First-principles data

compound	symmetry	system	theory	electronic heat capacity coefficient [mJ/(mol K²)]
Co2IrNi3Ga2	P-4m2, no. 115	biaxially strained by +1.5% in the (001) plane	PBEsol+DMFT	106.40
YRh2Ga2	Fmmm	-	PBEsol+DMFT	5.785
hexagonal V2N	-	-	PBEsol+DMFT	4.974
(1 0 0)-oriented Zr2PdGe2 surface	P4/mbm, no. 127	6.6 Å thick film	PBEsol+DMFT	5.475